At the r²SCAN+rVV10 level, Cs2Pd3Bi2 (C2/m) shows a ΔHf of -0.35 eV atom⁻¹.
At the r²SCAN0 level, KAg2SbS4 (I-42m) shows a ΔHf of -0.56 eV atom⁻¹.
At the r²SCAN+rVV10 level, Hg3Au2Te4 (I-42m) shows a ΔHf of -0.04 eV atom⁻¹.
At the r²SCAN+rVV10 level, Cs4BiH (C2/c) shows a ΔHf of -0.41 eV atom⁻¹.
According to r²SCAN, A15 V3Co has a ΔHf of -0.16 eV atom⁻¹.
At the r²SCAN level, Mg4TaNb3N8 (R-3m) shows a ΔHf of -1.24 eV atom⁻¹.
At the r²SCAN+D4 level, As2S11 (P1) shows a ΔHf of -0.05 eV atom⁻¹.
According to GGA-PBEsol, epsilon1-Cu3Ge (Pmmn) has a ΔHf of -0.04 eV atom⁻¹.
According to r²SCAN, Cu2ZnSiSeS3 (Pc) has a ΔHf of -0.62 eV atom⁻¹.
According to rev-vdW-DF2, Li2AgAuTiS4 (I222) has a ΔHf of -0.98 eV atom⁻¹.
At the GGA-PBEsol level, LaYSn2 (P4/mmm) shows a ΔHf of -0.74 eV atom⁻¹.
At the r²SCAN level, Li3In2(PO4)3 (P21/c) shows a ΔHf of -2.38 eV atom⁻¹.
According to r²SCAN+rVV10, LiTl2RhBr6 (P-3m1) has a ΔHf of -0.95 eV atom⁻¹.
According to r²SCAN, Ca2ZnIn (P4/mmm) has a ΔHf of -0.41 eV atom⁻¹.
According to MACE-MPA-0 (machine-learned potential), Sc5RhPd4 (P4/mmm) has a ΔHf of -0.93 eV atom⁻¹.
At the r²SCAN level, Y3IrCu2Al3 (P-62m) shows a ΔHf of -0.63 eV atom⁻¹.
According to HSE06+D3, TaIBr3 (C2/m) has a ΔHf of -0.86 eV atom⁻¹.
According to r²SCAN+rVV10, P4O9 (R-3c) has a ΔHf of -2.05 eV atom⁻¹.
According to mBEEF, Na3LaCl6 (R-3) (remark: doubtful: it includes the strain energy of another functional's geometry) has a ΔHf of -2.33 eV atom⁻¹.
At the r²SCAN level, NbTcBe4 (F-43m) shows a ΔHf of -0.44 eV atom⁻¹.
At the r²SCAN level, TiBe12 (I4/mmm) shows a ΔHf of -0.16 eV atom⁻¹.
According to r²SCAN+rVV10, Rh2RuTe6 (Cm) has a ΔHf of -0.40 eV atom⁻¹.
According to r²SCAN, Sr2Rh4ZnSn3 (P-4m2) has a ΔHf of -0.64 eV atom⁻¹.
According to r²SCAN, TaNiRuCu (Pmmm) has a ΔHf of -0.23 eV atom⁻¹.